Simulation summary

4H-SiC (P63mc) was studied in PET-OMAD-S (machine-learned potential), where its lowest zone-center optical phonon frequency (negative if imaginary) equals 186.1 1/cm, its average linear thermal expansion coefficient at 300 K equals 2.358 ppm/K, its CTE perpendicular to c at 300 K equals 2.021 ppm/K, its c-axis coefficient of thermal expansion (CTE) at 300 K equals 3.032 ppm/K, its mean Gruneisen parameter ⟨γ⟩ (300 K) equals 0.686 and its C$_p$ at 300 K equals 27.42 J/(mol K). When SiC (P63mc) is measured, the linear thermal expansion coefficient is 4 10⁻⁶/K (4H), the linear thermal expansion coefficient is 4.2 10⁻⁶/K (4H, in the basal plane), the linear thermal expansion coefficient is 4.13 10⁻⁶/K (4H, along c) and the heat capacity is 27.6 J/(mol K) (4H, 298 K). When SiC (phase not stated) is measured, the Grüneisen parameter is 0.76 (300 K).

Within r²SCAN, InVSc$_2$C (#123) is found to have a formation energy relative to the convex hull of 46 meV/atom, a cohesive energy (E$_{coh}$) of 5.19 eV/atom, a total density of states (TDOS) at E$_F$ of 0.28 per eV per atom, a Sommerfeld parameter γ from the bare DOS at E$_F$ of 3.30 mJ/(mol K²) and a theoretical density of 5.21 g/cc.

AlCr$_3$B$_4$ (#47) was studied in r²SCAN, where its formation energy relative to the convex hull equals 0.0 meV/atom, its cohesive energy (E$_{coh}$) equals 5.23 eV/atom, its total density of states (TDOS) at E$_F$ equals 0.20 per eV per atom, its Sommerfeld parameter γ from the bare DOS at E$_F$ equals 3.84 mJ/(mol K²) and its theoretical density equals 5.38 g/cc.

AlCmO$_3$ (#167) was studied in r²SCAN, where its constant-volume heat capacity at 50 K equals 0.42 k_B per atom, its constant-volume heat capacity at 100 K equals 0.88 k_B per atom, its constant-volume heat capacity at 200 K equals 1.72 k_B per atom, its constant-volume heat capacity at 298 K equals 2.24 k_B per atom, its constant-volume heat capacity at 600 K equals 2.77 k_B per atom and its constant-volume heat capacity at 1000 K equals 2.91 k_B per atom.

Within r²SCAN, Al$_3$Ga$_2$Ba$_3$ (#194) is found to have a vib. entropy (50 K) of 56.8 J/(mol K), a vib. entropy (100 K) of 136.8 J/(mol K), a vib. entropy (200 K) of 252.0 J/(mol K), a vib. entropy (298 K) of 326.4 J/(mol K), a vib. entropy (600 K) of 463.2 J/(mol K) and a vib. entropy (1000 K) of 564.0 J/(mol K).

ZnRh$_2$Sc$_2$ (#15) was studied in r²SCAN, where its formation energy relative to the convex hull equals 137 meV/atom, its cohesive energy (E$_{coh}$) equals 4.86 eV/atom, its total density of states (TDOS) at E$_F$ equals 0.54 per eV per atom, its Sommerfeld parameter γ from the bare DOS at E$_F$ equals 6.35 mJ/(mol K²) and its theoretical density equals 6.92 g/cc.

Ga$_6$ZnAg$_2$ (#12) was studied in r²SCAN, where its formation energy relative to the convex hull equals 94 meV/atom, its cohesive energy (E$_{coh}$) equals 2.62 eV/atom, its total density of states (TDOS) at E$_F$ equals 0.24 per eV per atom, its Sommerfeld parameter γ from the bare DOS at E$_F$ equals 5.13 mJ/(mol K²) and its theoretical density equals 7.28 g/cc.

Zn$_2$CoLa$_8$ (#12) was studied in r²SCAN, where its formation energy relative to the convex hull equals 45 meV/atom, its cohesive energy (E$_{coh}$) equals 3.67 eV/atom, its total density of states (TDOS) at E$_F$ equals 0.90 per eV per atom, its Sommerfeld parameter γ from the bare DOS at E$_F$ equals 23.2 mJ/(mol K²) and its theoretical density equals 6.50 g/cc.

RhZrHf$_2$ (#123) was studied in PBEsol+DMFT, where its electronic heat capacity coefficient equals 9.012 mJ/(mol K²).

Ag$_5$Pt$_2$Ba$_4$ (#10) was studied in r²SCAN, where its formation energy relative to the convex hull equals 84 meV/atom, its cohesive energy (E$_{coh}$) equals 3.48 eV/atom, its total density of states (TDOS) at E$_F$ equals 0.30 per eV per atom, its Sommerfeld parameter γ from the bare DOS at E$_F$ equals 7.8 mJ/(mol K²), its theoretical density equals 7.59 g/cc and its ΔH$_f$ (incl. SOC) equals -0.383 eV/atom.

Within r²SCAN, CrMnFeSi (F-43m) is found to have a formation energy relative to the convex hull of 177 meV/atom, a cohesive energy (E$_{coh}$) of 4.10 eV/atom, a total density of states (TDOS) at E$_F$ of 0.90 per eV per atom, a Sommerfeld parameter γ from the bare DOS at E$_F$ of 8.52 mJ/(mol K²) and a theoretical density of 7.34 g/cc.

Na2ZnO2 (P21/c) was studied in r²SCAN, where its vib. entropy (50 K) equals 7.5 J/(mol K), its vib. entropy (100 K) equals 31.5 J/(mol K), its vib. entropy (200 K) equals 82.5 J/(mol K), its vib. entropy (298 K) equals 122.5 J/(mol K), its vib. entropy (600 K) equals 202.5 J/(mol K) and its vib. entropy (1000 K) equals 264.5 J/(mol K).